Simulation summary

formula & symmetry & case & functional & remark & formation energy with Fermi level in mid gap [eV] \\
\hline
Pt₂RbS₃ & R3̄m, rhombohedral & rubidium vacancy, in the growth that favours it most & r²SCAN with HSE06 band edges & further charges may be stable & 0.31 \\
AgInP2Se6 & P-31c & F on Se's site, in the growth that favours it most & r²SCAN+rVV10 with HSE06 band edges & - & 1.03 \\
P₃ScSr₃ & P2₁/c, monoclinic & hydrogen in an interstitial position, in the growth that favours it most & r²SCAN+rVV10 with HSE06 band edges & - & 1.21 \\
WMoSe2S2 & P-6m2 & F on Se's site, in the growth that favours it most & r²SCAN+rVV10 with HSE06 band edges & - & 1.15 \\
Cd₄SSe₃ & Pmn2₁, orthorhombic & cadmium vacancy, site 2a at 0 0.16 0, in the growth that favours it most & r²SCAN+rVV10 with HSE06 band edges & further charges may be stable & 1.82 \\
rhombohedral alite (tricalcium silicate) & - & nitrogen at the oxygen position, site 9b at 0.12 0.88 0.46, in the growth that favours it most & r²SCAN with HSE06 band edges & The perfect crystal gains by a distortion that a defect or a carrier set off in another calculation, so it is probably unstable at 0 K, and these numbers are for the undistorted form & 1.43 \\
C₁₆H₁₂K₂O₆ & P2₁/c, monoclinic & fluorine at the oxygen position, site 4e at 0.08 0.66 0.32, in equilibrium with the phases into which the crystal would decompose & r²SCAN+rVV10 with HSE06 band edges & - & 1.99 \\
perovskite lanthanum rhodate & - & lanthanum vacancy, in the growth that favours it most & r²SCAN with HSE06 band edges & - & 2.26 \\